formula; symmetry; theory; cell volume (Z = 2) [Å³]
Ti3Ni3Cd2Si; Amm2; MACE-MPA-0 (machine-learned potential); 268.5